Computed values

Ag<sub>2</sub>F<sub>22</sub>Na<sub>3</sub>V<sub>3</sub> in P-1, triclinic | r2SCAN+U+rVV10 | calculated density 3.43 g/cm^3 | energy relative to the most stable decomposition products 25 meV per atom
BaMgS<sub>3</sub>Zn in Cmcm, orthorhombic, temperature: 300 | Boltzmann equation in PET-MAD, on a structure that the potential relaxed and DFT didn't | average phonon thermal conductivity at 300 K from Boltzmann transport with an ML potential 1.76 W/(m·K) | highest principal lattice thermal conductivity at 300 K from the Peierls–Boltzmann equation with a machine-learned force field 2.42 W/(m·K) | LTC in the most thermally resistive direction at 300 K from the phonon Boltzmann equation with MLIP force constants 1.30 W/(m·K) | κ<sub>L</sub> anisotropy (max/min) at 300 K from the phonon BTE with an ML potential 1.86 | mean lattice contribution to the thermal conductivity at 300 K with all elements monoisotopic (Boltzmann equation, machine-learnt potential) 1.78 W/(m·K) | average phonon broadening relative to mode frequency at 300 K from the BTE with a machine-learning force field 3.9 %
CNI in R3m | r2SCAN+rVV10 | magnetic moment 0.00 μ_B/atom
Ca<sub>4</sub>O<sub>5</sub>V in R-3m, rhombohedral | r2SCAN+U | calculated density 3.75 g/cm^3 | energy relative to the most stable decomposition products 26 meV per atom
B2 AlRu, biaxially strained by +1.2% in the (001) plane | r²SCAN | wavenumber of the lowest-lying optical phonon at the Brillouin zone centre (negative if imaginary) 313.8 cm⁻¹
Lu<sub>3</sub>Rh<sub>4</sub>Ta<sub>13</sub> in P4/mmm, tetragonal, treated as non-magnetic | r²SCAN | mean atomic volume 17.9 A^3/atom
Cl<sub>2</sub>Si in Pnma, orthorhombic | HSE06 | calculated E<sub>g</sub> (direct) 2.85 eV
K2Na2BaSb2 in R-3m | r2SCAN+rVV10 | magnetic moment 0.00 μ_B/atom